Computed values

r2SCAN meta-GGA gives Sc6Ir16Si7 (space group Fm-3m) a unit-cell volume (Z = 4) of 1734 Å³. r2SCAN+U predicts that Na$_2$NiCoF$_8$ (space group Cmmm) has a unit-cell volume of 294.2 Å³ and a number of formula units Z of 2.